Simulation summary

r2SCAN+rVV10 run on SrBiSb (P2_1/m) finished: energy above hull = 24 meV/atom, cohesive energy = 3.19 eV/atom, states at Fermi level = 0.14 per eV per atom, unenhanced Sommerfeld coefficient = 1.02 mJ/(mol K²), density = 7.03 g/cm³, formation energy with spin-orbit coupling = -0.752 eV/atom
PBEsol+DMFT run on Ta2VSiC4 (P3m1) finished: electronic heat capacity coefficient γ = 11.720 mJ/(mol K²)
r2SCAN+U run on BaY2NiO5 (Immm) finished: isochoric heat capacity (50 K) = 35.1 J/(mol K), isochoric heat capacity (100 K) = 90.9 J/(mol K), isochoric heat capacity (200 K) = 158.4 J/(mol K), isochoric heat capacity (298 K) = 187.2 J/(mol K), isochoric heat capacity (600 K) = 213.3 J/(mol K), isochoric heat capacity (1000 K) = 220.5 J/(mol K)
r2SCAN run on Y6CoRh5 (Cmmm) finished: energy above hull = 17 meV/atom, cohesive energy = 5.47 eV/atom, states at Fermi level = 0.33 per eV per atom, unenhanced Sommerfeld coefficient = 9.2 mJ/(mol K²), density = 7.70 g/cm³